DFT results

Compound, Symmetry, Case, Functional, Remark, Result
melt-quenched amorphous Na22.22O55.56Si22.22, -, "substitutional cerium impurity at the silicon site, site average", HSE06, this method failed its lab check; a learned potential made the glass; HSE06 spreads holes too much in silica; only 1 of 6 sites gave a value, effective Hubbard U in charge state 0 2.87 eV
C15H11CuN11, "P-1, No. 2", -, r2SCAN+rVV10, -, spontaneous magnetization 0.030 T
AgCuGa2O4, P-6m2, at 4.5 GPa, LDA, -, theoretical lowest direct band-gap energy E_dir 1.277 eV
Na2CrZr2Se6, "C2/m, No. 12", -, r²SCAN, -, energy offset ΔE to the next same-spin valence band 1.16 eV
SrRu2IrGa4, "R-3m, No. 166", -, r²SCAN, "metallic, and in good metals electrons carry most of the heat", Pugh's ratio B/G 1.92; speed of longitudinal sound waves 4.50 km/s; transverse speed of sound 2.49 km/s; average acoustic velocity 2.78 km/s; ΘD 317 K; minimal lattice thermal conductivity (k_min) 0.77 W/mK
LaBi3Te6, P21/m, "F on Te's site, site 2e at 0.97 0.25 0.11, in the growth that favours it most", r2SCAN+rVV10 with HSE06 band edges, -, formation energy (EF = Eg/2) 1.07 eV
TiFe6Ge6, "P6/mmm, No. 191", isolated Ba solute atom, r²SCAN, it replaces Ti, dissolution enthalpy under solute-saturated conditions 3.44 eV; misfit volume ΔV 20.7 Å³ per solute atom
Mg2SiO4, "Fddd, No. 70", -, PBEsol, -, lowest ω_opt(Γ) (< 0 if imaginary) 84.89 1/cm
CaAg2Au4Ga, "R-3m, No. 166", -, r²SCAN, -, colour parameter L* 88; a* value 0.00; b* 0.00; CIELAB chroma 0.00
Mg2Cd3TeS4, "Cm, No. 8", -, HSE06, -, theoretical bandgap 1.8 eV
La5P4S, "Immm, No. 71", -, HSE06, -, ΔEf -2.0 eV/atom
Sc6S2Se2Te5, C2/m, -, r2SCAN+D3(BJ), -, cell volume per atom 27 A^3/atom
Pd2Cu5Au, "I4/mmm, No. 139", -, r²SCAN, -, Pd 4d orbital occupancy per atom 9.5; EF-referenced center of mass of the occupied Pd 4d partial DOS -2.77 eV; Cu 3d orbital occupancy per atom 9.8; EF-referenced center of mass of the occupied Cu 3d partial DOS -2.37 eV; Au 5d orbital occupancy per atom 9.7; EF-referenced center of mass of the occupied Au 5d partial DOS -4.97 eV
Ni5CuP, "P4/mmm, No. 123", -, SevenNet-l3i5 (machine-learned potential), -, ΔEf -0.2 eV/atom
K4Y3SbSe8, R-3m, -, r2SCAN+rVV10, -, ΔEf -1.7 eV/atom
Ti4ZnSnC2, "P-6m2, No. 187", -, r²SCAN, -, ΔEf -0.7 eV/atom
CaCl2-type PtO2, -, "substitutional carbon impurity at the oxygen site, chemical potential limit: equilibrium with host decomposition phases", r2SCAN with HSE06 band edges, further charges may be stable, formation energy E_f of the defect with charge 0 for a Fermi level at the top of the valence band 4.27 eV
V5PdPt4, P4/mmm, -, r²SCAN, -, avg. Bader charge (V) 1.08 e; avg. Bader charge (Pd) -0.94 e; avg. Bader charge (Pt) -1.12 e
Ni4O3, "Pm-3m, No. 221", -, r²SCAN, -, density 6.89 g/cm^3; ΔE vs. competing phases 170 meV per atom; atomization energy per atom 4.71 eV/atom; N(EF) 0.11 per eV per atom
Sc6P3TeS2, C2/m, -, r²SCAN, -, Re(ε) at 633 nm 5.6; imaginary part of the relative permittivity at 633 nm 5.7
Nb4O5, Cmmm, -, HSE06, -, theoretical bandgap 0.0 eV
W2IrNi, Pmmm, -, PBEsol, -, lowest ω_opt(Γ) (< 0 if imaginary) 94.39 1/cm; EPC constant λ 0.409; mean free path of electrons at 300 K 7.550 nm
TiWRh6, "P-6m2, No. 187", -, r²SCAN, -, cell volume per atom 14 A^3/atom
CaC4O4, "I4_1/amd, No. 141", -, r²SCAN, -, ν of the strongest IR band 1590 1/cm; integrated intensity of the strongest infrared absorption band 2374 km/mol; sum of infrared (IR) band intensities 5535 km/mol; highest LO frequency of the IR-active modes 1655 1/cm
PaRuGa2, "P2_1/m, No. 11", -, r²SCAN, -, Ga 4s orbital occupancy per atom 0.9; EF-referenced center of mass of the occupied Ga 4s partial DOS -7.15 eV; Ga 4p orbital occupancy per atom 1.9; EF-referenced center of mass of the occupied Ga 4p partial DOS -3.35 eV
TiPd2Pt3, "Cmmm, No. 65", -, r²SCAN, -, C44 104 GPa; C55 115 GPa; C66 125 GPa
V4Mo3Pt, P4/mmm, -, r²SCAN, -, C11 364 GPa; C12 209 GPa; C13 159 GPa; C33 412 GPa; C44 72.6 GPa; C66 139 GPa
EuMoO4F, "P2_1/c, No. 14", -, r²SCAN, -, Eu 5d orbital occupancy per atom 1.0; occupied Eu 5d band center relative to the valence band maximum -3.08 eV; Eu 4f orbital occupancy per atom 6.1; occupied Eu 4f band center relative to the valence band maximum -0.73 eV; Mo 4d orbital occupancy per atom 3.4; occupied Mo 4d band center relative to the valence band maximum -3.77 eV
MoSi2N4 on HfNCl, -, -, r2SCAN+rVV10 with HSE06 band edges, this method failed a lab check: barrier for holes, valence band offset ΔEv (positive if lower in MoSi2N4) -1.585 eV
"BaxSr1−xHfO3 (x = 0.5)/BiInO3 heterostructure, (001) orientation, at the in-plane lattice constant of BaZrO3", -, -, a dielectric-dependent hybrid + spin-orbit coupling, -, valence band offset ΔEv (positive if lower in BiInO3) -0.909 eV; theoretical energy gap of Ba0.5Sr0.5HfO3 5.913 eV; theoretical energy gap of BiInO3 3.269 eV
Sr2In2O5, "C2/m, No. 12", hole transport, r2SCAN + spin-orbit coupling, -, thermopower S with 1e+18 carriers/cm³ at 900 K 805 uV/K; thermopower S with 1e+19 carriers/cm³ at 900 K 606 uV/K; thermopower S with 1e+20 carriers/cm³ at 900 K 408 uV/K; thermopower S with 1e+21 carriers/cm³ at 900 K 213 uV/K
Y8C4Bi, C2/m, -, r²SCAN, -, ΔEf -0.5 eV/atom